DFT results

r2SCAN gives NaScF4 [I41/a] a mass per unit volume of 3.38 g/cm^3 and a cohesive energy of the solid of 5.25 eV/atom.
HSE06 predicts that CaPr2S4 [I-42d] has a mass per unit volume of 4.69 g/cm^3 and a ΔE vs. competing phases of 13 meV/atom.
r2SCAN predicts that V5Be2B4 [Immm] has a mass per unit volume of 5.11 g/cm^3, a ΔE vs. competing phases of 117 meV/atom, a cohesive energy of the solid of 5.68 eV/atom and an electronic density of states at the Fermi level N(EF) of 0.43 per eV per atom.
r2SCAN+rVV10 gives NaAsS2 [P21/c] a mass per unit volume of 2.96 g/cm^3, a ΔE vs. competing phases of -43 meV/atom and a cohesive energy of the solid of 3.30 eV/atom. Experimentally, NaAsS2 (P21/c) has a density of 2.86 g/cm³ (monoclinic, directly measured density).
r2SCAN gives ZrFe2P2 [I4/mmm] a mass per unit volume of 6.98 g/cm^3, a cohesive energy of the solid of 5.15 eV/atom and an electronic density of states at the Fermi level N(EF) of 0.363 per eV per atom.
PBEsol predicts that bcc molybdenum has a mass per unit volume of 10.37 g/cm^3, an average nearest-neighbor distance ⟨dNN⟩ of 2.713 Å, a unit cell dimension a of 3.132 Å and a mean distance between the molybdenum site and the 8 closest atoms of 2.713 Å. Experiment gives Mo (Im-3m) a density of 10220 kg/m³ (>99% pure) and a = 3.14 Å.
r2SCAN gives Rb2Ag3P2 [P3m1] a mass per unit volume of 4.51 g/cm^3 and a cohesive energy of the solid of 2.67 eV/atom.
r2SCAN+U+rVV10 predicts that vanadous chloride [Pnn2] has a mass per unit volume of 3.18 g/cm^3 and a ΔE vs. competing phases of 57 meV/atom. Experiment gives VCl2 (hexagonal, P-3m1) a density of 3.09 g/cm³.
r2SCAN+U gives CrRuF8 [P-1] a mass per unit volume of 4.06 g/cm^3 and a ΔE vs. competing phases of 124 meV/atom.
r2SCAN predicts that HfTaOs6B [P4/mmm] has a mass per unit volume of 19.49 g/cm^3, a ΔE vs. competing phases of 149 meV/atom, a cohesive energy of the solid of 7.94 eV/atom and an electronic density of states at the Fermi level N(EF) of 0.91 per eV per atom.
r2SCAN gives BaPbZr2O6 [R3] a mass per unit volume of 7.01 g/cm^3, a ΔE vs. competing phases of 23 meV/atom and a cohesive energy of the solid of 6.48 eV/atom.
PBE predicts that rhombohedral perovskite lanthanum gallium oxide has a mass per unit volume of 7.01 g/cm^3, a ΔE vs. competing phases of 38 meV/atom and a cohesive energy of the solid of 5.89 eV/atom. In the lab, LaGaO3 (perovskite, Pnma) shows a density of 7.208 g/cm³ (from unit-cell volume).
PBE predicts that TlCr5Te8 [C2/m] has a mass per unit volume of 6.57 g/cm^3, a ΔE vs. competing phases of 3 meV/atom, a cohesive energy of the solid of 3.21 eV/atom and an electronic density of states at the Fermi level N(EF) of 0.20 per eV per atom.
r2SCAN+D4 predicts that HfONH [Pnma] has a mass per unit volume of 8.17 g/cm^3 and a ΔE vs. competing phases of 35 meV/atom.
PBE predicts that KTiS2 [R-3m] has a mass per unit volume of 2.964 g/cm^3, an average nearest-neighbor distance ⟨dNN⟩ of 2.666 Å, a unit cell dimension a of 3.660 Å, a unit cell dimension c of 21.89 Å and a mean distance between the potassium site and the 6 closest atoms of 3.106 Å.
PBE gives LaBS3 [Pna21] a mass per unit volume of 3.81 g/cm^3, a ΔE vs. competing phases of -26 meV/atom and a cohesive energy of the solid of 5.28 eV/atom.
r2SCAN gives RbPdAuCl4 [P21/c] a mass per unit volume of 4.44 g/cm^3, a ΔE vs. competing phases of 27 meV/atom and a cohesive energy of the solid of 2.96 eV/atom.
r2SCAN gives YTh5C4 [P-3m1] (ISPIN = 1) a mass per unit volume of 9.35 g/cm^3, a cohesive energy of the solid of 6.74 eV/atom and an electronic density of states at the Fermi level N(EF) of 0.843 per eV per atom.
r2SCAN gives Na2MgSiO4 [Pna21] a mass per unit volume of 2.67 g/cm^3, a ΔE vs. competing phases of -7 meV/atom and a cohesive energy of the solid of 5.15 eV/atom.
r2SCAN gives LaYSc [I4mm] a mass per unit volume of 4.71 g/cm^3 and an electronic density of states at the Fermi level N(EF) of 1.222 per eV per atom.
PBE gives AgTe2Se [I4/mmm] a mass per unit volume of 6.953 g/cm^3, an average nearest-neighbor distance ⟨dNN⟩ of 2.918 Å, a unit cell dimension a of 5.837 Å, a unit cell dimension c of 6.197 Å, an average distance from Te to its 6 nearest neighbors of 2.978 Å and an average distance from Se to its 6 nearest neighbors of 2.978 Å.
r2SCAN predicts that Li2Pd [Fm-3m] has a mass per unit volume of 3.79 g/cm^3, a ΔE vs. competing phases of 273 meV/atom, a cohesive energy of the solid of 2.49 eV/atom and an electronic density of states at the Fermi level N(EF) of 0.15 per eV per atom.
r2SCAN+rVV10 gives NiBi6Br [Cm] a mass per unit volume of 9.23 g/cm^3, a ΔE vs. competing phases of 40 meV/atom, a cohesive energy of the solid of 2.81 eV/atom and an electronic density of states at the Fermi level N(EF) of 0.27 per eV per atom.
r2SCAN+rVV10 predicts that NaLiTe [Pnma] has a mass per unit volume of 3.62 g/cm^3, a ΔE vs. competing phases of -25 meV/atom and a cohesive energy of the solid of 2.92 eV/atom.
r2SCAN+D4 gives LiLa2BiI6 [Cm] a mass per unit volume of 5.25 g/cm^3 and a ΔE vs. competing phases of 45 meV/atom.
r2SCAN predicts that Rb2W4O13 [Pbcm] has a mass per unit volume of 6.70 g/cm^3, a ΔE vs. competing phases of -23 meV/atom and a cohesive energy of the solid of 6.08 eV/atom.
r2SCAN gives Au2PbP2 [Cmcm] a mass per unit volume of 10.41 g/cm^3, a cohesive energy of the solid of 3.47 eV/atom and an electronic density of states at the Fermi level N(EF) of 0.343 per eV per atom.
r2SCAN gives TiTc2Ge [Fm-3m] a mass per unit volume of 9.20 g/cm^3, a ΔE vs. competing phases of 121 meV/atom, a cohesive energy of the solid of 5.68 eV/atom and an electronic density of states at the Fermi level N(EF) of 0.91 per eV per atom.
PBE gives Bi2Si2O7 [P-3] a mass per unit volume of 4.17 g/cm^3 and a cohesive energy of the solid of 5.17 eV/atom.
r2SCAN+U predicts that spinel MnIn2O4 has a mass per unit volume of 6.25 g/cm^3 and a ΔE vs. competing phases of -6 meV/atom.
r2SCAN gives ThAuCd [P-62m] a mass per unit volume of 12.42 g/cm^3, a cohesive energy of the solid of 4.06 eV/atom and an electronic density of states at the Fermi level N(EF) of 0.734 per eV per atom.
r2SCAN gives Li4WO5 [I4/m] a mass per unit volume of 5.56 g/cm^3, a ΔE vs. competing phases of 39 meV/atom and a cohesive energy of the solid of 5.20 eV/atom.